Mg3ZnMo4O16 [C2] by r2SCAN → ΔH_mix relative to ZnMoO4 (P2/c) and MgMoO4 (P2/c) -0.298 meV/atom